- Rh6In5Ga (Cmmm, #65): r²SCAN reflectance (450 nm) 43 %, reflectance (550 nm) 47 %, reflectance (633 nm) 50 %, reflectance (650 nm) 50 %